r²SCAN predicts that AsNiZr<sub>2</sub> (space group #11) has a unit-cell volume of 141.2 Å³ and a number of atoms in the cell of 8.